{"formula": "CsSnCO₃F", "sg": "Cm, monoclinic", "xc": "DFT (r2SCAN)", "cell volume [Å³]": 263.1, "number of formula units Z": 2}
{"formula": "CuPt₃La₂Sb₄", "sg": "P4̄m2, tetragonal", "xc": "DFT (r2SCAN)", "cell volume [Å³]": 227.9, "number of atoms in the cell": 10}
{"formula": "Hg₂Th", "sg": "P6₃/mmc, hexagonal", "xc": "DFT (r2SCAN)", "conventional cell volume (6 atoms) [Å³]": 155.2, "volume per atom [Å³]": 25.87}
{"formula": "KCsSe₂", "sg": "Pmmn, orthorhombic", "xc": "r2SCAN+rVV10", "volume of the unit cell [Å³]": 328.0, "number of formula units Z": 2, "volume per atom [Å³]": 41.00}
{"formula": "IrOs₃Y₂", "sg": "R3̄m, rhombohedral", "xc": "DFT (r2SCAN)", "conventional cell volume (hexagonal axes, 18 atoms) [Å³]": 322.6}
{"formula": "FeMn2S4", "sg": "C2/m", "xc": "DFT (r2SCAN)", "remark": "doubtful: the cell isn't fully relaxed", "unit-cell volume [Å³]": 232.1, "number of formula units Z": 2, "volume per atom [Å³]": 16.58}
{"formula": "Ge3SiO8", "sg": "Cmmm", "xc": "DFT-PBEsol", "volume of the conventional unit cell (24 atoms) [Å³]": 216.4}
{"formula": "La₂AsTe", "sg": "I4₁/amd, tetragonal", "xc": "DFT (r2SCAN)", "cell volume [Å³]": 512.0, "number of atoms in the cell": 16}
{"formula": "LaAlN2", "sg": "P3121", "xc": "r2SCAN+rVV10", "unit cell volume (Z = 3) [Å³]": 174.2, "volume per atom [Å³]": 14.52}
{"formula": "VSbO₅", "sg": "P2₁2₁2₁, orthorhombic", "xc": "DFT (r2SCAN)", "volume of the conventional unit cell (28 atoms) [Å³]": 429.2}
{"formula": "Ga₃InP₂Sb₂", "sg": "Amm2, orthorhombic", "xc": "DFT (r2SCAN)", "unit cell volume [Å³]": 412.5, "number of formula units Z": 2, "volume per atom [Å³]": 25.78}
{"formula": "Pt₆SiGe₃", "sg": "C2/m, monoclinic", "xc": "PET-OMat-S (machine-learned potential)", "volume of the unit cell [Å³]": 324.1, "number of formula units Z": 2, "volume per atom [Å³]": 16.20}